DFT results

When Y6GaSi2 (Immm) is calculated with r²SCAN, the unit cell volume (36 atoms) is 928.8 Å³.